DFT results

When a SrZrN2(10-14)/SnO2(100) stack is calculated with r²SCAN+rVV10 with HSE06 band edges, the valence band offset (film relative to the substrate) is 2.71 eV and the conduction band offset (film relative to the substrate) is 1.00 eV. When a MgMoO4(010)/monoclinic BiVO4(110) stack, lattice match 2 is calculated with r²SCAN+rVV10 with HSE06 band edges, the valence band offset (film relative to the substrate) is -0.801 eV and the conduction band offset (film relative to the substrate) is 1.18 eV. We ran r²SCAN+rVV10 with HSE06 band edges on a Ba3P14(010)/MoSe2(0001) stack, lattice match 2 and found that its valence band offset (film relative to the substrate) is -0.528 eV and its conduction band offset (film relative to the substrate) is 0.505 eV. When Fm-3m SrS(100) on Fddd Sc2Te3(001) is calculated with r²SCAN+rVV10 with HSE06 band edges, the valence band offset (film relative to the substrate) is -1.91 eV and the conduction band offset (film relative to the substrate) is 1.18 eV. We ran r²SCAN+rVV10 with HSE06 band edges on Fm-3m MgO(100) on F-43m YNiSb(110), fit 3 and found that its valence band offset (film relative to the substrate) is -3.64 eV and its conduction band offset (film relative to the substrate) is 2.65 eV. When a SrO(100)/Ba4As2O(001) stack is calculated with r²SCAN+rVV10 with HSE06 band edges, the valence band offset (film relative to the substrate) is -2.28 eV and the conduction band offset (film relative to the substrate) is 1.36 eV. When an AsS2(100)/AlF3(0001) stack is calculated with r²SCAN+rVV10 with HSE06 band edges, the valence band offset (film relative to the substrate) is 6.06 eV and the conduction band offset (film relative to the substrate) is -2.63 eV. When Pna21 ZnSiN2(010) on Fm-3m HfO2(110) is calculated with r²SCAN+rVV10 with HSE06 band edges, the valence band offset (film relative to the substrate) is 1.72 eV and the conduction band offset (film relative to the substrate) is 1.17 eV. We ran r²SCAN+rVV10 on an InGaSb2(112) [zincblende (110)]/AgGaTe2(110) stack, lattice match 2 (remark: not checked against measurements) and found that its valence band offset (film relative to the substrate) is 0.46 eV and its conduction band offset (film relative to the substrate) is -0.30 eV. We ran r²SCAN+rVV10 with HSE06 band edges on a Rb2S3(100)/SiC(110) (F-43m) stack and found that its valence band offset (film relative to the substrate) is 0.21 eV and its conduction band offset (film relative to the substrate) is 0.39 eV. When a Cu2O(110)/BaMgF4(010) stack is calculated with r²SCAN+rVV10 with HSE06 band edges, the valence band offset (film relative to the substrate) is 5.09 eV and the conduction band offset (film relative to the substrate) is -2.42 eV. We ran r²SCAN+rVV10 on a CdSnP2(100)/CuBr(100) stack, lattice match 2 (remark: not checked against measurements) and found that its valence band offset (film relative to the substrate) is -0.05 eV and its conduction band offset (film relative to the substrate) is -0.09 eV. We ran r²SCAN+rVV10 with HSE06 band edges on a Sc2O3(110)/SiO2(100) (I-42d) stack and found that its valence band offset (film relative to the substrate) is 0.787 eV and its conduction band offset (film relative to the substrate) is -1.35 eV. We ran r²SCAN+rVV10 with HSE06 band edges on a PbS(100)/WSe2(0001) stack and found that its valence band offset (film relative to the substrate) is 0.745 eV. We ran r²SCAN+rVV10 with HSE06 band edges on a PbI2(0001)/rhombohedral Al2O3(0001) stack and found that its valence band offset (film relative to the substrate) is -0.140 eV and its conduction band offset (film relative to the substrate) is -6.14 eV. We ran r²SCAN+rVV10 with HSE06 band edges on an AlAs(110)/MgAl2O4(110) stack and found that its valence band offset (film relative to the substrate) is 3.80 eV and its conduction band offset (film relative to the substrate) is -1.49 eV. We ran r²SCAN+rVV10 with HSE06 band edges on P-4m2 HgCdTe2(112) [zincblende (110)] on Pnma CaSc2O4(001), fit 2 and found that its valence band offset (film relative to the substrate) is 2.16 eV and its conduction band offset (film relative to the substrate) is -2.61 eV. When P21/c GeS2(001) on Fm-3m NaBr(110) is calculated with r²SCAN+rVV10 with HSE06 band edges, the valence band offset (film relative to the substrate) is -0.20 eV and the conduction band offset (film relative to the substrate) is -2.08 eV. We ran r²SCAN+rVV10 with HSE06 band edges on a SiS2(010)/rhombohedral GeTe(11-20) stack and found that its valence band offset (film relative to the substrate) is -2.20 eV and its conduction band offset (film relative to the substrate) is 0.973 eV. When a BaHBr(101)/WSe2(0001) stack is calculated with r²SCAN+rVV10 with HSE06 band edges, the valence band offset (film relative to the substrate) is -1.12 eV and the conduction band offset (film relative to the substrate) is 1.54 eV. We ran r²SCAN+rVV10 with HSE06 band edges on a La2TiO5(100)/NaHoS2(10-14) stack, lattice match 2 (remark: 4f levels left out) and found that its valence band offset (film relative to the substrate) is -1.37 eV and its conduction band offset (film relative to the substrate) is 0.619 eV. When I4/mmm La2O2Te(101) on P-6m2 InSe(0001) is calculated with r²SCAN+rVV10 with HSE06 band edges, the valence band offset (film relative to the substrate) is 1.31 eV and the conduction band offset (film relative to the substrate) is 2.83 eV. When a CuBS2(101)/InNbO4(010) stack is calculated with r²SCAN+rVV10 with HSE06 band edges, the valence band offset (film relative to the substrate) is 2.73 eV and the conduction band offset (film relative to the substrate) is 0.60 eV. We ran r²SCAN+rVV10 with HSE06 band edges on a SrCaSi(001)/Bi2Se3O10(100) stack and found that its valence band offset (film relative to the substrate) is 4.23 eV.